Within PBEsol+DMFT, the CoMoNb2 (110) surface in P4/mmm (4.5 Å thick) is found to have an electronic heat capacity coefficient γ of 10.740 mJ/(mol K²).